formula; symmetry; method; total magnetic moment per formula unit [μB]
Ag2NbO3 (silver niobium oxide); P31m; r²SCAN; 0.00
Y3AlN (yttrium aluminum nitride); Pm-3m; r²SCAN; 0.00